DFT results

## Cu (space group Fm-3m), +2.25% biaxial strain in the (001) plane
DFT-r2SCAN results
resistivity times mean free path, ρλ (in the basal plane): 6.596 10⁻¹⁶ Ω m²
resistivity times mean free path, ρλ (along c): 6.726 10⁻¹⁶ Ω m²
energy relative to the unstrained cell: 3.286 meV/atom
mean in-plane stress, positive in tension: 1.975 GPa

## hexagonal SrGa2 (space group P6/mmm)
DFT-r2SCAN results
resistivity times mean free path, ρλ (in the basal plane): 17.23 10⁻¹⁶ Ω m²
resistivity times mean free path, ρλ (along c): 38.69 10⁻¹⁶ Ω m²

## B2 CuZn, under biaxial strain of +1% in the (111) plane
DFT-PBEsol results
resistivity times mean free path, ρλ (in the basal plane): 7.061 10⁻¹⁶ Ω m²
resistivity times mean free path, ρλ (along c): 7.028 10⁻¹⁶ Ω m²
energy relative to the unstrained cell: 1.886 meV/atom
mean in-plane stress, positive in tension: 2.638 GPa

## α-TiAu
DFT-r2SCAN results
resistivity times mean free path, ρλ (in the basal plane): 11.29 10⁻¹⁶ Ω m²
resistivity times mean free path, ρλ (along c): 27.02 10⁻¹⁶ Ω m²

## tetragonal Mo2RuCu (space group P4mm), at the lattice parameters of Ti2RuCu
DFT-PBEsol results
resistivity times mean free path, ρλ (in the basal plane): 9.533 10⁻¹⁶ Ω m²
resistivity times mean free path, ρλ (along c): 10.22 10⁻¹⁶ Ω m²

## trigonal HfTi2C3 (space group P-3m1)
DFT-PBEsol results
resistivity times mean free path, ρλ (in the basal plane): 25.66 10⁻¹⁶ Ω m²
resistivity times mean free path, ρλ (along c): 21.70 10⁻¹⁶ Ω m²
Poisson's ratio (Hill average): 0.211
longitudinal speed of sound in a polycrystal: 7.912 km/s
transverse speed of sound in a polycrystal: 4.787 km/s
elastic Debye temperature: 715.2 K

## tetragonal Pt2Si, under biaxial strain of +1.5% in the (001) plane
DFT-r2SCAN results
resistivity times mean free path, ρλ (in the basal plane): 16.59 10⁻¹⁶ Ω m²
resistivity times mean free path, ρλ (along c): 6.558 10⁻¹⁶ Ω m²
energy relative to the unstrained cell: 7.590 meV/atom
mean in-plane stress, positive in tension: 4.942 GPa

## CuS (space group P63/mmc)
DFT-PBEsol results
resistivity times mean free path, ρλ (in the basal plane): 10.46 10⁻¹⁶ Ω m²
resistivity times mean free path, ρλ (along c): 5.112 10⁻¹⁶ Ω m²

## TiNb2Ru3 (space group P4/mmm)
DFT-PBEsol results
resistivity times mean free path, ρλ (in the basal plane): 8.179 10⁻¹⁶ Ω m²
resistivity times mean free path, ρλ (along c): 6.754 10⁻¹⁶ Ω m²
Poisson's ratio (Hill average): 0.360
longitudinal speed of sound in a polycrystal: 5.948 km/s
transverse speed of sound in a polycrystal: 2.782 km/s
elastic Debye temperature: 378.1 K

## fluorite-type TiH2, under biaxial strain of -4.5% in the (001) plane, other dimensions fixed
DFT (LDA) results
resistivity times mean free path, ρλ (in the basal plane): 11.47 10⁻¹⁶ Ω m²
resistivity times mean free path, ρλ (along c): 12.45 10⁻¹⁶ Ω m²
energy relative to the unstrained cell: 29.27 meV/atom
mean in-plane stress, positive in tension: -16.63 GPa

## WGe (space group P-6m2)
DFT-PBE results
resistivity times mean free path, ρλ (in the basal plane): 29.04 10⁻¹⁶ Ω m²
resistivity times mean free path, ρλ (along c): 14.63 10⁻¹⁶ Ω m²

## γ-TiAl, under biaxial strain of -1.5% in the (001) plane
DFT-PBE results
resistivity times mean free path, ρλ (in the basal plane): 7.851 10⁻¹⁶ Ω m²
resistivity times mean free path, ρλ (along c): 10.27 10⁻¹⁶ Ω m²
energy relative to the unstrained cell: 4.060 meV/atom
mean in-plane stress, positive in tension: -2.733 GPa

## hexagonal ordered W0.5Mo0.5N (space group P-6m2)
DFT-r2SCAN results
resistivity times mean free path, ρλ (in the basal plane): 6.045 10⁻¹⁶ Ω m²
resistivity times mean free path, ρλ (along c): 4.875 10⁻¹⁶ Ω m²

## TiMoN2 (space group P-6m2)
DFT-PBEsol results
resistivity times mean free path, ρλ (in the basal plane): 19.94 10⁻¹⁶ Ω m²
resistivity times mean free path, ρλ (along c): 59.23 10⁻¹⁶ Ω m²
Poisson's ratio (Hill average): 0.220
longitudinal speed of sound in a polycrystal: 9.278 km/s
transverse speed of sound in a polycrystal: 5.559 km/s
elastic Debye temperature: 860.3 K

## hcp Mg (space group P6_3/mmc), under biaxial strain of +1.5% in the (0001) plane
DFT-PBE results
resistivity times mean free path, ρλ (in the basal plane): 9.725 10⁻¹⁶ Ω m²
resistivity times mean free path, ρλ (along c): 8.976 10⁻¹⁶ Ω m²
mean in-plane stress, positive in tension: 1.141 GPa

## hexagonal YGa2 (space group P6/mmm), under biaxial strain of +3.6% in the (0001) plane
DFT-r2SCAN results
resistivity times mean free path, ρλ (in the basal plane): 15.67 10⁻¹⁶ Ω m²
resistivity times mean free path, ρλ (along c): 11.02 10⁻¹⁶ Ω m²